DFT results

Cl6 Ga1 Ru1 in R-3, no. 148 was studied in LDA, where its magnetic moment equals 0.23 μB per formula unit.